Computed values

Within HSE06, Ga₅AlN₆ in C222, no. 21 is found to have a cell volume (Z = 2) of 268.9 Å³. Within r2SCAN+rVV10, Ca₆Ni₃Pd₂Rh in Immm, no. 71 is found to have a cell volume V of 478.3 Å³, a number of atoms in the cell of 24 and a volume per atom of 19.93 Å³. Co2P in Fm-3m was studied in SevenNet-l3i5 (machine-learned potential), where its cell volume V equals 139.1 Å³, its number of formula units Z equals 4 and its volume per atom equals 11.59 Å³. La₂Sc₃In₂N₇ in R3m, no. 160 was studied in r²SCAN, where its conventional cell volume (hexagonal axes) equals 571.3 Å³ and its number of atoms in the cell equals 42. Within PET-OMat-S (machine-learned potential), Ga₃AlB₂AsSb₅ in Cm, no. 8 is found to have a cell volume of 597.9 Å³ and a number of atoms in the cell of 24. RuAsSe in P2₁/c, no. 14 was studied in r2SCAN+rVV10+SOC, where its unit cell volume equals 210.0 Å³ and its number of formula units Z equals 4. Within mBEEF, C15 ScIr₂ is found to have a conventional cell volume (Z = 8) of 387.4 Å³. Within GGA-PBE, K₂Si₄O₉ wadeite is found to have a volume of the unit cell (Z = 2) of 375.0 Å³. Cd3Zn4Al4Se12 in P1 was studied in r²SCAN, where its volume of the conventional unit cell (23 atoms) equals 583.1 Å³ and its volume per atom equals 25.35 Å³. Within SevenNet-l3i5 (machine-learned potential), Ba₂LaNbS₆ in C2/m, no. 12 is found to have a cell volume V of 552.3 Å³ and a number of formula units Z of 2. Within GFN1-xTB (tight binding), Al4NP3 in P3m1 is found to have a unit cell volume of 155.2 Å³, a number of atoms in the cell of 8 and a volume per atom of 19.40 Å³. Within rMS-RPBEl, Cr2InC in R3m is found to have a cell volume (hexagonal axes) of 148.6 Å³ and a number of formula units Z of 3.